[SevenNet-l3i5 (machine-learned potential)] CuPd5Re2 (space group I4/mmm): volume of the unit cell (Z = 2) = 238.4 Å³, volume per atom = 14.90 Å³
[PET-OMat-S (machine-learned potential)] HfN3NbTi (space group P3m1): volume of the unit cell = 64.86 Å³, number of atoms in the cell = 6
[r2SCAN meta-GGA] LiCu4Mg5(SO4)5F5 (space group P-1): volume of the unit cell = 923.2 Å³, number of atoms in the cell = 80, volume per atom = 11.54 Å³
[DFT (PBEsol)] Co2FeRh (space group Pmm2) (remark: not the ground state): volume of the unit cell (4 atoms) = 45.99 Å³